Calculated properties

According to GGA-PBEsol, monoclinic Ga2 In3 N2 Sb3 (space group No. 5) has a volume of the conventional unit cell (20 atoms) of 461.6 Å³ and a volume per atom of 23.08 Å³.